We ran DFT-PBE on ordered HfTi0.5Zr1.5N2 [Cm] (remark: doubtful: it includes the strain energy of another functional's geometry) and found that its energy of mixing from Hf3Zr3N4 and Ti3Zr3N4 in the Cm structure is -9.461 meV/atom.